r²SCAN+rVV10 shifted to the HSE06 gap gives NiZrSnS3 in P21/m a calculated offset of the absorption onset above the band gap of 0.38 eV, an optical absorption edge at 10 μm⁻¹ (direct transitions only) of 1.68 eV, a direct absorption coefficient at 589 nm of 27 per μm and a theoretical maximum power conversion efficiency of a 0.5 μm thick solar cell from direct absorption of 18.9 %.
r²SCAN shifted to the HSE06 gap predicts that tetragonal NpPa2PbO8 in I-4m2 has a calculated offset of the absorption onset above the band gap of 0.70 eV, an optical absorption edge at 10 μm⁻¹ (direct transitions only) of 3.26 eV, a direct absorption coefficient at 589 nm of 0.00 per μm and a theoretical maximum power conversion efficiency of a 0.5 μm thick solar cell from direct absorption of 10.9 %.